| Crystal | Space group | Case | Functional | Remark | Result |
|---|---|---|---|---|---|
| ZnBe2N2 | P-3m1 | - | HSE | - | magnetization M 0.0 μB/atom |
| fcc copper(111) on top of rhombohedral scandium borate (10-14) | - | - | r2SCAN+rVV10 | this method failed a lab check: work of separation | ideal work of separation (W_sep) 0.796 J/m^2 |
| NbCoC | P4/nmm | - | r²SCAN | - | atomic volume 12 Å³/atom |
| La8RhIrPt2 | P2/m | - | r²SCAN | - | density of electronic states at εF 0.76 per eV per atom |
| ThCr2Si2-type LaPd2As2(101) surface | - | terminated by As over Pd | r²SCAN | - | E_vac − EF 4.7 eV |
| La3Al4Si6 | P-3m1 | - | r²SCAN | - | unit-cell parameter a 4.193 Å; length of lattice vector c 18.59 Å |
| CuMg2GaS4 | I-42m | Ga on Mg's site, in the growth that favours it most | r2SCAN with HSE06 band edges | - | ΔEf(q = +1) with the Fermi energy at the VBM -1.37 eV; ΔEf(q = -1) with the Fermi energy at the VBM 3.88 eV |
| Cu4AlGaS6 | Cm | (001) plane strained biaxially by +1.2% | HISS | - | calculated bandgap energy 0.0 eV |
| RbAgPuCl6 | P-31c | - | r2SCAN+rVV10 | - | calculated bandgap energy 0.6 eV |
| Cu2NiS4 | Imma | - | r²SCAN | - | luminous transmittance T_lum for a 10 nm thin film 35 %; bandwidth of hyperbolic dispersion 0.00 eV; absorptive part ε2 of the interband dielectric function averaged from 800 to 2500 nm 34 |
| G-phase Ti6Ni16Ge7 | - | - | r²SCAN | - | Vzz(Ti) 1.91 ×10²¹ V/m²; EFG asymmetry (Ti) 0.00; absolute value of eQV_zz/h at the titanium nucleus 11.4 MHz; highest ν_NQR(Ti) 2.45 MHz |
| Sr2Pd3In | R-3m | - | r²SCAN | - | bare Drude plasma energy 3.98 eV; smallest principal value of unscreened ħω_p 3.69 eV; energy of the lowest plasmon mode 7.92 eV; −ε′/ε″ (633 nm) 0.69; total solar absorptance of an opaque surface 39 %; luminous transmittance T_lum for a 10 nm thin film 39 % |
| Ag2HgGeS4 | Pc | silver-on-mercury antisite, optimal growth conditions for forming the defect | r2SCAN with HSE06 band edges | further charges may be stable | ΔEf(q = -1) with the Fermi energy at the VBM 0.85 eV |
| ScIn2O2 | R-3m | - | r²SCAN | - | density 6.12 g/cm3; energy relative to competing phases 208 meV per atom; E_coh 4.93 eV per atom; N(EF) 0.15 per eV per atom |
| Ni2AlGa | P4/mmm | - | PBEsol+DMFT | - | largest long-lived d-shell local moment in the paramagnetic state 0.043 μB; largest instantaneous d-shell moment m_inst 0.942 μB; quasiparticle mass enhancement 1.175 |
| TbRh3B2 | P6/mmm | - | r²SCAN | - | 5d-projected local density of states at the Fermi level per eV per terbium atom 0.28; 4d-projected local density of states at the Fermi level per eV per rhodium atom 0.39; 2p-projected local density of states at the Fermi level per eV per boron atom 0.22 |
| Ge2Sb2Se5 | P-3m1 | - | HSE | - | calculated bandgap energy 0.5 eV |
| amorphous Hf40Ta35Ba25 oxide | - | - | r2SCAN+rVV10 | a learned potential made the glass | high-frequency relative permittivity (ε∞) 3.88; static dielectric constant (electronic + ionic) 16.5 |
| Ni5Pt7 | C2/m | - | HSE | - | calculated bandgap energy 0.0 eV |
| In0.3125Ga0.6875As/Al0.25Ga0.75As on In0.125Ga0.875As(001) | - | - | HSE06 with spin–orbit coupling | - | conduction band offset of Al0.25Ga0.75As with respect to In0.3125Ga0.6875As 0.453 eV; valence band offset of In0.3125Ga0.6875As with respect to Al0.25Ga0.75As 0.199 eV; calculated band gap of In0.3125Ga0.6875As 0.848 eV; calculated band gap of Al0.25Ga0.75As 1.50 eV |
| K5NaH6 | C2/m | - | r²SCAN | - | energy above hull (E_hull) 19 meV per atom; E_coh 1.88 eV per atom; density 1.47 g/cm3 |
| tetragonal inverse spinel Zn2GeO4 | - | electrons | r2SCAN with spin–orbit coupling | - | thermopower S with 1e+18 carriers/cm³ at 600 K -413 μV/K; thermopower S with 1e+19 carriers/cm³ at 600 K -222 μV/K; thermopower S with 1e+20 carriers/cm³ at 600 K -75 μV/K |
| Hf2CrAl3 | R-3m | - | r²SCAN | - | 11 component of the elastic stiffness tensor in Voigt notation 244 GPa; 12 component of the elastic stiffness tensor in Voigt notation 53.8 GPa; 13 component of the elastic stiffness tensor in Voigt notation 65.4 GPa; 33 component of the elastic stiffness tensor in Voigt notation 254 GPa; 44 component of the elastic stiffness tensor in Voigt notation 106 GPa; 14 component of the elastic stiffness tensor in Voigt notation -0.6 GPa |
| SnGe3O8 | Immm | self-trapped electron | r²SCAN | no self-trapped carrier was found | trapping energy 0.00 eV |